Computed values

r2SCAN+rVV10 run on NbBiSb2Te6 (No. 1) finished: cell volume (Z = 16) = 5174 Å³
r2SCAN+rVV10 run on Sn3In (No. 191) finished: cell volume (4 atoms) = 107.1 Å³
PBEsol run on InGaAlAs3 (Cm) finished: cell volume = 293.6 Å³, number of formula units Z = 2
r2SCAN run on LaAlGe2O7 (P21/c) finished: cell volume = 549.1 Å³, number of formula units Z = 4, volume per atom = 12.48 Å³